Computed values

According to r2SCAN+U, Li2VCl4 in Cmmm, no. 65 has a mean-field ordering temperature of 64 K, a Weiss temperature of -68 K, a magnon bandwidth of 11 meV, a maximum spin-wave velocity of 6.0 km s⁻¹ and a lowest magnon velocity of 0.67 km s⁻¹.
At the r2SCAN meta-GGA level, VMoCr2 in F-43m, no. 216 shows a mean-field ordering temperature of 2360 K and a Weiss temperature of -2690 K.